Computed values

r²SCAN+rVV10 run on C10H12N4O (space group P2/c) finished: ⟨V_Bader⟩(C) = 10.7 Å3, ⟨V_Bader⟩(H) = 5.2 Å3, ⟨V_Bader⟩(O) = 19.1 Å3, ⟨V_Bader⟩(N) = 13.6 Å3
r²SCAN run on iridium tin boride (Ir7Sn4B3) (space group P63/m) finished: ⟨V_Bader⟩(Ir) = 17.8 Å3, ⟨V_Bader⟩(Sn) = 17.0 Å3, ⟨V_Bader⟩(B) = 6.4 Å3
r²SCAN run on intermetallic Tb3Rh3Ga8 (space group Immm) finished: ⟨V_Bader⟩(Tb) = 17.0 Å3, ⟨V_Bader⟩(Rh) = 19.3 Å3, ⟨V_Bader⟩(Ga) = 17.6 Å3
r²SCAN+rVV10 run on Ba4GeSeBr2 (space group P2/m) finished: ⟨V_Bader⟩(Ba) = 30.9 Å3, ⟨V_Bader⟩(Ge) = 50.2 Å3, ⟨V_Bader⟩(Se) = 44.2 Å3, ⟨V_Bader⟩(Br) = 44.0 Å3
r²SCAN run on strontium calcium gallium silicide (SrCaGa2Si2) (space group P63/mmc) finished: ⟨V_Bader⟩(Sr) = 20.1 Å3, ⟨V_Bader⟩(Ca) = 14.2 Å3, ⟨V_Bader⟩(Ga) = 22.8 Å3, ⟨V_Bader⟩(Si) = 28.1 Å3
r²SCAN run on intermetallic ZrTiMo14 (space group Cmmm) finished: ⟨V_Bader⟩(Zr) = 13.2 Å3, ⟨V_Bader⟩(Ti) = 10.2 Å3, ⟨V_Bader⟩(Mo) = 16.5 Å3
r²SCAN run on yttrium ruthenium germanide (Y3Ru2Ge) (space group P4/mmm) finished: ⟨V_Bader⟩(Y) = 14.9 Å3, ⟨V_Bader⟩(Ru) = 26.0 Å3, ⟨V_Bader⟩(Ge) = 26.6 Å3
r²SCAN run on europium palladium germanide (EuPdGe3) (space group I4mm) finished: ⟨V_Bader⟩(Eu) = 20.0 Å3, ⟨V_Bader⟩(Pd) = 20.9 Å3, ⟨V_Bader⟩(Ge) = 19.9 Å3
r²SCAN+U run on potassium manganese chromium oxide (K2Mn2CrO6) (space group C2) finished: ⟨V_Bader⟩(K) = 17.6 Å3, ⟨V_Bader⟩(Mn) = 7.5 Å3, ⟨V_Bader⟩(Cr) = 7.9 Å3, ⟨V_Bader⟩(O) = 13.4 Å3
r²SCAN run on terbium nickel silicide (TbNi2Si2) (space group I4/mmm) finished: ⟨V_Bader⟩(Tb) = 15.7 Å3, ⟨V_Bader⟩(Ni) = 13.8 Å3, ⟨V_Bader⟩(Si) = 15.4 Å3
r²SCAN run on intermetallic Mn3Ni3Sn2 (space group R3m) finished: ⟨V_Bader⟩(Mn) = 12.2 Å3, ⟨V_Bader⟩(Ni) = 13.6 Å3, ⟨V_Bader⟩(Sn) = 18.2 Å3
r²SCAN run on Ca3Ni2Si4 (space group C2/m) finished: ⟨V_Bader⟩(Ca) = 14.0 Å3, ⟨V_Bader⟩(Ni) = 18.8 Å3, ⟨V_Bader⟩(Si) = 22.7 Å3
r²SCAN run on zinc tin fluoride (Zn2SnF6) (space group P-31m) finished: ⟨V_Bader⟩(Zn) = 8.6 Å3, ⟨V_Bader⟩(Sn) = 20.1 Å3, ⟨V_Bader⟩(F) = 14.7 Å3
r²SCAN+rVV10 run on thallium lanthanum actinium sulfide (Tl3La2AcS6) (space group C2/m) finished: ⟨V_Bader⟩(Tl) = 31.8 Å3, ⟨V_Bader⟩(La) = 21.4 Å3, ⟨V_Bader⟩(Ac) = 24.8 Å3, ⟨V_Bader⟩(S) = 31.8 Å3
r²SCAN run on intermetallic La2AgAuSn2 (space group P3m1) finished: ⟨V_Bader⟩(La) = 23.4 Å3, ⟨V_Bader⟩(Ag) = 24.8 Å3, ⟨V_Bader⟩(Au) = 28.7 Å3, ⟨V_Bader⟩(Sn) = 29.6 Å3
r²SCAN run on lanthanum nickel rhodium phosphide (La2Ni3RhP4) (space group P-4m2) finished: ⟨V_Bader⟩(La) = 19.1 Å3, ⟨V_Bader⟩(Ni) = 12.0 Å3, ⟨V_Bader⟩(Rh) = 16.9 Å3, ⟨V_Bader⟩(P) = 16.8 Å3
r²SCAN run on Ti3IrO (space group I4/mcm) finished: ⟨V_Bader⟩(Ti) = 9.8 Å3, ⟨V_Bader⟩(Ir) = 28.2 Å3, ⟨V_Bader⟩(O) = 9.4 Å3
r²SCAN run on uranium osmium boride (UOs3B2) (space group P6/mmm) finished: ⟨V_Bader⟩(U) = 17.9 Å3, ⟨V_Bader⟩(Os) = 15.7 Å3, ⟨V_Bader⟩(B) = 7.0 Å3
r²SCAN run on intermetallic Mn7Pd9 (space group I4/mmm) finished: ⟨V_Bader⟩(Mn) = 11.4 Å3, ⟨V_Bader⟩(Pd) = 17.4 Å3
r²SCAN run on AgIrSbO6 (space group P-31c) finished: ⟨V_Bader⟩(Ag) = 16.4 Å3, ⟨V_Bader⟩(Ir) = 11.1 Å3, ⟨V_Bader⟩(Sb) = 9.5 Å3, ⟨V_Bader⟩(O) = 12.8 Å3
r²SCAN run on scandium platinum aluminum silicide (ScPtAlSi) (space group C2/m) finished: ⟨V_Bader⟩(Sc) = 11.1 Å3, ⟨V_Bader⟩(Pt) = 27.9 Å3, ⟨V_Bader⟩(Al) = 11.0 Å3, ⟨V_Bader⟩(Si) = 15.4 Å3
r²SCAN+U run on potassium iron neptunium oxide (K2FeNpO6) (space group Fm-3m) finished: ⟨V_Bader⟩(K) = 16.2 Å3, ⟨V_Bader⟩(Fe) = 7.7 Å3, ⟨V_Bader⟩(Np) = 13.0 Å3, ⟨V_Bader⟩(O) = 13.3 Å3
r²SCAN run on magnesium iridium silicide (Mg2Ir2Si3) (space group C2/m) finished: ⟨V_Bader⟩(Mg) = 5.8 Å3, ⟨V_Bader⟩(Ir) = 26.9 Å3, ⟨V_Bader⟩(Si) = 14.5 Å3
r²SCAN+rVV10 run on C24H16Cu4N30 (space group P-1) finished: ⟨V_Bader⟩(Cu) = 10.6 Å3, ⟨V_Bader⟩(C) = 9.8 Å3, ⟨V_Bader⟩(N) = 13.6 Å3, ⟨V_Bader⟩(H) = 6.0 Å3